Calculated properties

Task: estimate the DFT (r2SCAN) result for Sr3ErRhO6 (space group R-3c) (at 600 K).
Answer: frequency below which heat is carried (50%) 66 cm-1 and frequency below which heat is carried (90%) 177 cm-1

Task: estimate the DFT (r2SCAN) result for Ni1 Ru1 Se4 (space group P2₁/c) (at 600 K).
Answer: frequency below which heat is carried (50%) 85 cm-1 and frequency below which heat is carried (90%) 148 cm-1

Q: What does DFT (r2SCAN) give for Al1 Mg1 S4 Y1 (space group Imma) (at 300 K)?
A: The frequency below which heat is carried (50%) is 50 cm-1 and the frequency below which heat is carried (90%) is 143 cm-1.

Q: What does r²SCAN+rVV10 give for ordered In₀.₈₇₅Al₀.₁₂₅As (space group F4̄3m) (at 300 K)?
A: The frequency below which heat is carried (50%) is 33 cm-1 and the frequency below which heat is carried (90%) is 70 cm-1.